Pd-In-Ga compound Pd9In2Ga [P4/mmm] by r2SCAN meta-GGA → shear modulus 37.3 GPa, E-modulus 104 GPa, lateral contraction ratio ν 0.40, ρ 11.2 g/cc, bulk modulus 165 GPa, universal anisotropic index 3.7
Ni2In-type calcium hydride, hole transport by HSE06 + SOC → Seebeck coefficient at 900 K and a carrier concentration of 1e+18 cm⁻³ 524 μV K⁻¹, Seebeck coefficient at 900 K and a carrier concentration of 1e+19 cm⁻³ 328 μV K⁻¹, Seebeck coefficient at 900 K and a carrier concentration of 1e+20 cm⁻³ 144 μV K⁻¹